First-principles data

Compound	Symmetry	Functional	D_calc [g/cm³]	Signed distance to the hull of all other phases (positive above) [meV/atom]	Cohesive energy (E_coh) [eV/atom]	Total density of states (TDOS) at E_F [per eV per atom]
La3Th3Si4	#38	r²SCAN	7.62	31	5.50	0.87